Li3AmSb2 in P-3m1, at 300 K by DFT-r2SCAN -> cubic forces at classical thermal displacements percent of harmonic 24, four phonon percent of heat carrying phonons scattering 18, tunnelling percent of conductivity 2
hexagonal W7MoSe16 in P-6m2, at a temperature of 600 K by r2SCAN+rVV10 -> cubic forces at classical thermal displacements percent of harmonic 18, four phonon percent of heat carrying phonons scattering 4
CuZnW2O8 in P1, at 300 K by DFT-r2SCAN -> cubic forces at classical thermal displacements percent of harmonic 15, four phonon percent of heat carrying phonons scattering 9, tunnelling percent of conductivity 8
orthorhombic ZnNiPtO4 in Imma, at a temperature of 300 K by r2SCAN+U -> cubic forces at classical thermal displacements percent of harmonic 15, four phonon percent of heat carrying phonons scattering 5, tunnelling percent of conductivity 1
triclinic SrCo2(AsO4)2 in P-1, at a temperature of 300 K by r2SCAN+U -> cubic forces at classical thermal displacements percent of harmonic 16, four phonon percent of heat carrying phonons scattering 21, tunnelling percent of conductivity 32
orthorhombic Mg2MnSe3 in Imm2, at a temperature of 300 K by r2SCAN+rVV10 -> cubic forces at classical thermal displacements percent of harmonic 22, four phonon percent of heat carrying phonons scattering 18, tunnelling percent of conductivity 1
orthorhombic Ba2La4CuPtO10 in Cmmm, at a temperature of 600 K by DFT-r2SCAN -> cubic forces at classical thermal displacements percent of harmonic 22, four phonon percent of heat carrying phonons scattering 18, tunnelling percent of conductivity 40
monoclinic SrP3 in C2/m, at a temperature of 300 K by DFT-r2SCAN -> cubic forces at classical thermal displacements percent of harmonic 18, four phonon percent of heat carrying phonons scattering 9, tunnelling percent of conductivity 5
monoclinic NiCr2S4 in C2/m, at a temperature of 600 K by DFT-r2SCAN -> cubic forces at classical thermal displacements percent of harmonic 23, four phonon percent of heat carrying phonons scattering 11, tunnelling percent of conductivity 8
AuGeP in C2, at 600 K by DFT-r2SCAN -> cubic forces at classical thermal displacements percent of harmonic 20, four phonon percent of heat carrying phonons scattering 14, tunnelling percent of conductivity 0.00
cubic Ba2MnHfO6 in Fm-3m, at a temperature of 300 K by r2SCAN+U -> cubic forces at classical thermal displacements percent of harmonic 13, four phonon percent of heat carrying phonons scattering 3, tunnelling percent of conductivity 2
tetragonal CdZn4O5 in I-4m2, at a temperature of 300 K by DFT-r2SCAN -> cubic forces at classical thermal displacements percent of harmonic 22, four phonon percent of heat carrying phonons scattering 16, tunnelling percent of conductivity 2
orthorhombic BiSc2IrO8 in Cmmm, at a temperature of 300 K by DFT-r2SCAN -> cubic forces at classical thermal displacements percent of harmonic 14, four phonon percent of heat carrying phonons scattering 4, tunnelling percent of conductivity 2
monoclinic Ba2Cd(BO3)2 in C2/m, at a temperature of 600 K by DFT-r2SCAN -> cubic forces at classical thermal displacements percent of harmonic 21, four phonon percent of heat carrying phonons scattering 18, tunnelling percent of conductivity 28
trigonal SrPdTeO6 in P312, at a temperature of 300 K by DFT-r2SCAN -> cubic forces at classical thermal displacements percent of harmonic 14, four phonon percent of heat carrying phonons scattering 5, tunnelling percent of conductivity 1
monoclinic YCuW2O8 in P2/c, at a temperature of 300 K by DFT-r2SCAN -> cubic forces at classical thermal displacements percent of harmonic 16, four phonon percent of heat carrying phonons scattering 14, tunnelling percent of conductivity 29
cubic CrSbS in P213, at a temperature of 600 K by DFT-r2SCAN -> cubic forces at classical thermal displacements percent of harmonic 23, four phonon percent of heat carrying phonons scattering 6, tunnelling percent of conductivity 2
trigonal MgBe2P2 in P-3m1, at a temperature of 600 K by DFT-r2SCAN -> cubic forces at classical thermal displacements percent of harmonic 28, four phonon percent of heat carrying phonons scattering 20, tunnelling percent of conductivity 5
orthorhombic Ni4B3, at a temperature of 600 K by DFT-r2SCAN -> cubic forces at classical thermal displacements percent of harmonic 25, four phonon percent of heat carrying phonons scattering 11, tunnelling percent of conductivity 15
trigonal NiMn2O6 in P-31m, at a temperature of 600 K by r2SCAN+U -> cubic forces at classical thermal displacements percent of harmonic 20, four phonon percent of heat carrying phonons scattering 7, tunnelling percent of conductivity 6
hexagonal LaPO4, at a temperature of 300 K by DFT-r2SCAN -> cubic forces at classical thermal displacements percent of harmonic 13, four phonon percent of heat carrying phonons scattering 10, tunnelling percent of conductivity 6
monoclinic CoP2 in P21/c, at a temperature of 600 K by DFT-r2SCAN -> cubic forces at classical thermal displacements percent of harmonic 17, four phonon percent of heat carrying phonons scattering 8, tunnelling percent of conductivity 1
trigonal CdPtCl6 in P-31c, at a temperature of 300 K by r2SCAN+rVV10 -> cubic forces at classical thermal displacements percent of harmonic 17, four phonon percent of heat carrying phonons scattering 24, tunnelling percent of conductivity 7
Cr3BO6 in Pnma, at 600 K by r2SCAN+U -> cubic forces at classical thermal displacements percent of harmonic 18, four phonon percent of heat carrying phonons scattering 4, tunnelling percent of conductivity 5